| formula | symmetry | theory | result |
|---|---|---|---|
| Cd3SeTe2 | P63mc, No. 186 | r2SCAN | volume of the unit cell (Z = 2) 396.9 Å³ |
| GeSi5 | P3m1, No. 156 | PBEsol | volume of the unit cell (Z = 1) 122.7 Å³ |
| EuPd2Sn2 | P4/nmm, No. 129 | PET-OMat-S (machine-learned potential) | volume of the unit cell 233.7 Å³; number of formula units Z 2 |
| Mg3Co2Ge3 | Cmcm | r2SCAN | volume of the unit cell (32 atoms) 510.7 Å³ |
| Bi2In3S7 | C2/m, No. 12 | r2SCAN+rVV10 | volume of the unit cell 1181 Å³; number of atoms in the cell 48; volume per atom 24.61 Å³ |
| Cs2Rb2OIBr | I4mm, No. 107 | SevenNet-0 (machine-learned potential) | volume of the unit cell (14 atoms) 593.9 Å³ |
| Tl2SrXeS2 | R-3m, No. 166 | r2SCAN+rVV10 | volume of the unit cell (hexagonal axes, 18 atoms) 624.8 Å³ |
| marinite Li2Co(SO4)2 | - | r2SCAN+U | volume of the unit cell 300.0 Å³; number of atoms in the cell 26 |
| CaMnFeP2 | I-4m2, No. 119 | PBEsol | volume of the unit cell (10 atoms) 141.1 Å³; volume per atom 14.11 Å³ |
| PbGe6Se3Te4 | R3m | r2SCAN+rVV10 | volume of the unit cell (hexagonal axes, Z = 3) 1093 Å³; volume per atom 26.03 Å³ |
| BaCdO2 | R-3m, No. 166 | PBEsol | volume of the unit cell (hexagonal axes) 196.9 Å³; number of formula units Z 3 |
| C12H8Cl2N2 | P21/c, No. 14 | r2SCAN+rVV10 | volume of the unit cell 522.7 Å³; number of atoms in the cell 48 |